First-principles data

| Crystal | Space group | Case | Method | Density of states within about 0.4 eV of the Fermi level [states/eV per atom] |
|---|---|---|---|---|
| HfRh6Sn | P4/mmm | Pb on the Sn site (Pb_Sn), 1-in-4 replacement | r²SCAN+SOC | 0.846 |